- Li$_{6}$Br$_{2}$ICl$_{3}$ in P1: r2SCAN volume of the conventional unit cell (12 atoms) 285.8 Å³
- Ag7AuGe2Sb in Cm: PET-OMAD-S (machine-learned potential) unit-cell volume (Z = 2) 385.9 Å³
- V2Mo2O11 in Pmmn: r2SCAN cell volume V 403.8 Å³, number of atoms in the cell 30, volume per atom 13.46 Å³
- ZnMgSiO$_{4}$ in Pnma: r2SCAN volume of the unit cell 292.9 Å³, number of atoms in the cell 28
- Sr16CuCo7Te8O48 in P-1: r2SCAN+U unit cell volume (80 atoms) 1010 Å³
- Dy5Mn9As7 in P-6: PBE volume of the unit cell 353.2 Å³, number of formula units Z 1, volume per atom 16.82 Å³
- NpHgO$_{4}$ in Immm: r2SCAN+U conventional cell volume (Z = 2) 220.1 Å³
- Hf$_{2}$FeNaF$_{11}$ in C2/m: PBE+U unit cell volume (30 atoms) 442.2 Å³, volume per atom 14.74 Å³
- WSi$_{5}$C$_{6}$ in P3m1: PET-OMat-S (machine-learned potential) unit cell volume 130.8 Å³, number of atoms in the cell 12, volume per atom 10.90 Å³
- Co$_{6}$WTa in P4/mmm: MACE-MPA-0 (machine-learned potential) unit-cell volume (Z = 1) 95.63 Å³, volume per atom 11.95 Å³
- CoCrTa$_{2}$ in P4/mmm: OFR2 cell volume V 56.36 Å³, number of formula units Z 1, volume per atom 14.09 Å³
- Fe$_{2}$KSe$_{3}$ in Cmcm: PET-OMat-S (machine-learned potential) conventional cell volume (24 atoms) 606.1 Å³
- SbInO$_{3}$ in R3c: MACE-MPA-0 (machine-learned potential) unit-cell volume (hexagonal axes, Z = 6) 480.7 Å³
- Mg$_{2}$Sc$_{7}$Li in P-6m2: PBE cell volume V 242.8 Å³, number of atoms in the cell 10, volume per atom 24.28 Å³
- CoPbF$_{4}$ in C2/m: r2SCAN unit cell volume (12 atoms) 177.9 Å³
- Al$_{4}$CuRh$_{2}$ in I4/mmm: r2SCAN+rVV10 volume of the conventional unit cell 197.1 Å³, number of atoms in the cell 14